Simulation summary

rev-vdW-DF2 predicts that an atomically thin sheet of GaInSe2 (2L, parallel orientation, Se eclipsing Se) has a binding energy of the two layers of 0.158 J/m².